First-principles data

Task: estimate the r²SCAN result for Nb3SnB2 (P63/mmc, no. 194).
Answer: Nb-4d N(EF) per eV per Nb atom 0.49, Sn-5s N(EF) per eV per Sn atom 0.007, Sn-5p N(EF) per eV per Sn atom 0.13 and B-2p N(EF) per eV per B atom 0.055